1. TaVCrRu (P4mm): r²SCAN conventional cell volume (4 atoms) 55.88 Å³
2. VRu2Ga (P4/mmm): GGA-PBEsol conventional cell volume 53.06 Å³, number of formula units Z 1, volume per atom 13.26 Å³
3. C<sub>7</sub>H<sub>8</sub>Cl<sub>2</sub>O<sub>4</sub> (C2): r2SCAN+D3(BJ)-ATM conventional cell volume 947.4 Å³, number of atoms in the cell 84
4. sulvanite-type Cu3VTe4 (P-43m): GGA-PBEsol conventional cell volume (Z = 1) 195.0 Å³, volume per atom 24.38 Å³